{"compound": "YMn3Ni2", "space_group": "Cmmm, no. 65", "method": "DFT (r2SCAN)", "heat of formation [eV atom⁻¹]": -0.23}
{"compound": "CaIr(BO3)2", "space_group": "R-3", "method": "DFT (r2SCAN)", "shear modulus [GPa]": 54.9, "elastic modulus [GPa]": 146, "Poisson coefficient": 0.33, "ρ [g/cc]": 5.48, "bulk modulus (K) [GPa]": 132, "universal elastic anisotropy (A_U)": 1.4}
{"compound": "KSrHgSb", "space_group": "P-43m, no. 215", "method": "SCAN", "reciprocal of the direction-averaged inverse hole effective mass [m₀]": 0.409}
{"compound": "WPt4", "space_group": "I4/m", "system": "(110) surface, 13.2 Å film", "method": "hybrid DFT (HSE06)", "work function Φ [eV]": 5.00}
{"compound": "Sr2CeCrO6", "space_group": "P21/c, no. 14", "method": "r2SCAN+U", "modulus of the chromium nuclear quadrupole coupling e²Qq/h [MHz]": 29.8, "highest nuclear quadrupole resonance frequency of chromium [MHz]": 14.9}
{"compound": "Tl2Co3ScF12", "space_group": "C2/m, no. 12", "method": "r2SCAN+U", "degree of spin polarization of the current [%]": -43}
{"compound": "F-43m BP(110) on P4/nmm SnO(001)", "method": "r2SCAN+rVV10 with HSE06 band edges", "valence band step from SnO to BP [eV]": -0.07, "conduction band step from SnO to BP [eV]": 1.64}
{"compound": "Sr4V4O11", "space_group": "Pm, no. 6", "method": "r2SCAN+U", "compression modulus [GPa]": 143}
{"compound": "K3US4", "space_group": "P2/c, no. 13", "method": "r2SCAN+rVV10", "hull distance [meV per atom]": 0.0, "energy of cohesion [eV atom⁻¹]": 4.27, "ρ [g/cc]": 3.57, "formation energy with SOC [eV atom⁻¹]": -1.648}
{"compound": "KNa2TlF6", "space_group": "R3, no. 146", "method": "DFT (r2SCAN)", "CBM effective mass [m₀]": 0.91}
{"compound": "CsPbSb", "space_group": "R3m, no. 160", "method": "DFT (r2SCAN)", "min. optical phonon freq. at Γ (imag. as negative) [1/cm]": 48.58, "direction-averaged lattice contribution to the thermal conductivity at 300 K [W m-1 K-1]": 1.101, "phonon thermal conductivity κ_ph in the plane normal to c at 300 K [W m-1 K-1]": 1.078, "c-axis lattice thermal conductivity at 300 K [W m-1 K-1]": 1.148, "directionally averaged lattice thermal conductivity at 300 K without isotope scattering [W m-1 K-1]": 1.102}
{"compound": "cubic SrS(100)/P-AuBr(001) interface", "method": "r2SCAN+rVV10 with HSE06 band edges", "valence band step from AuBr to SrS [eV]": 0.692, "conduction band step from AuBr to SrS [eV]": 1.60}
{"compound": "TlScSe2", "space_group": "R-3m, no. 166", "method": "r2SCAN+rVV10", "energy separation ΔE to the next valence band [eV]": 0.95}
{"compound": "Ni2CrSe4", "space_group": "Imma, no. 74", "method": "DFT (r2SCAN)", "elastic modulus c11 [GPa]": 122, "elastic modulus c12 [GPa]": 47.6, "elastic modulus c13 [GPa]": 46.9, "elastic modulus c22 [GPa]": 121, "elastic modulus c23 [GPa]": 56.2, "elastic modulus c33 [GPa]": 117}
{"compound": "Au4Sn", "space_group": "C2/m, no. 12", "method": "DFT (r2SCAN)", "elastic modulus c44 [GPa]": 30.1, "elastic modulus c55 [GPa]": 12.6, "elastic modulus c66 [GPa]": 21.0, "elastic modulus c15 [GPa]": -2.2, "elastic modulus c25 [GPa]": -2.9, "elastic modulus c35 [GPa]": -14.9}
{"compound": "MgMn(OH)2Cl2", "space_group": "P3m1", "method": "r2SCAN+U+rVV10", "effective mass of conduction electrons within the a–b plane [m₀]": 0.44, "electron effective mass m_e* along the c direction [m₀]": 0.37}
{"compound": "rutile zinc fluoride", "space_group": "P42/mnm, no. 136", "system": "sulfur on the fluorine site, growth conditions giving the lowest defect formation energy", "method": "r2SCAN with HSE06 band edges", "remark": "further charges may be stable", "defect formation energy with E_F halfway between the VBM and CBM [eV]": 2.36}
{"compound": "Li2Mg2(SO4)3", "space_group": "Pbcn", "method": "DFT (r2SCAN)", "EFG tensor eigenvalue V_zz for Li [×10²¹ V/m²]": 0.107, "Li quadrupolar asymmetry parameter η_Q": 0.74, "modulus of the lithium nuclear quadrupole coupling e²Qq/h [MHz]": 0.103, "highest nuclear quadrupole resonance frequency of lithium [MHz]": 0.056, "EFG tensor eigenvalue V_zz for Mg [×10²¹ V/m²]": 0.25, "Mg quadrupolar asymmetry parameter η_Q": 0.48}
{"compound": "ordered RuAl0.75In2.25", "space_group": "P1, no. 1", "system": "biaxially strained by +1.2% in the (001) plane", "method": "DFT (r2SCAN)", "min. optical phonon freq. at Γ (imag. as negative) [1/cm]": 47.71}
{"compound": "Y2O2(CN2)", "space_group": "P-3m1", "method": "DFT (r2SCAN)", "modulus of the oxygen nuclear quadrupole coupling e²Qq/h [MHz]": 0.448, "highest nuclear quadrupole resonance frequency of oxygen [MHz]": 0.134, "EFG tensor eigenvalue V_zz for N [×10²¹ V/m²]": 1.52, "N quadrupolar asymmetry parameter η_Q": 0.00, "modulus of the nitrogen nuclear quadrupole coupling e²Qq/h [MHz]": 0.749, "highest nuclear quadrupole resonance frequency of nitrogen [MHz]": 0.562}
{"compound": "TiVMo4", "space_group": "P4/mmm", "method": "DFT (r2SCAN)", "Fermi-level DOS projected onto Ti 3d orbitals (per eV per Ti atom)": 0.71, "Fermi-level DOS projected onto V 3d orbitals (per eV per V atom)": 0.73, "Fermi-level DOS projected onto Mo 4d orbitals (per eV per Mo atom)": 0.40}
{"compound": "HfPt4S2Se8", "space_group": "P-3m1, no. 164", "system": "neutral vacancy on the sulfur sublattice, 45-atom host supercell", "method": "PBE0", "theoretical maximum gap around the Fermi energy [eV]": 0.551, "theoretical energy of the lowest unoccupied state relative to the highest occupied state [eV]": 0.551}
{"compound": "zinc-blende aluminum arsenide", "space_group": "F-43m, no. 216", "system": "silicon on the aluminum site neighboring tellurium on the arsenic site", "method": "hybrid DFT (HSE06)", "spin magnetic moment in the +2 charge state [μB]": 0, "spin magnetic moment in the 0 charge state [μB]": 0}
{"compound": "La2Zn2Cu", "space_group": "C2/m, no. 12", "method": "HISS", "DOS within ~0.2 eV of E_F [states/eV per atom]": 0.561}